Simulation summary

formula	symmetry	functional	remark	result
AgAlSiO₄	I4̄, No. 82	r²SCAN	-	unit cell volume 187.5 Å³; number of formula units Z 2
PZT 50/50	I4mm, No. 107	PBEsol	-	unit cell volume 266.7 Å³; number of atoms in the cell 20
triclinic copper tungstate	P1̄, No. 2	r²SCAN	not the ground state	cell volume 133.5 Å³; number of formula units Z 2; volume per atom 11.13 Å³
defect pyrochlore thallium niobate	-	PBEsol	-	unit cell volume (80 atoms) 1201 Å³; volume per atom 15.01 Å³
Mg6Zn2PN	P4/mmm	PET-OMat-S (machine-learned potential)	-	volume of the conventional unit cell (Z = 1) 196.9 Å³; volume per atom 19.69 Å³
WMoSe₂Te₂	P6̄m2, No. 187	rev-vdW-DF2	-	unit cell volume 137.3 Å³; number of atoms in the cell 6; volume per atom 22.89 Å³
LaAgCd	P6̄m2, No. 187	r²SCAN	-	cell volume V 76.53 Å³; number of formula units Z 1; volume per atom 25.51 Å³
Ta5Ru7	P-3m1	PET-OMat-S (machine-learned potential)	-	cell volume 191.5 Å³; number of atoms in the cell 12
Hf4Zr3ScSi4Ge4	Cm	SevenNet-l3i5 (machine-learned potential)	-	cell volume V (32 atoms) 581.2 Å³
KLiBeH₄	P2₁/m, No. 11	r²SCAN	-	volume of the conventional unit cell (14 atoms) 156.7 Å³
Re₈CuAl₅	P4mm, No. 99	r²SCAN	-	cell volume V (14 atoms) 196.8 Å³; volume per atom 14.06 Å³
Ta₂Mo₂CN	I4̄m2, No. 119	r²SCAN	-	unit cell volume (12 atoms) 153.1 Å³; volume per atom 12.76 Å³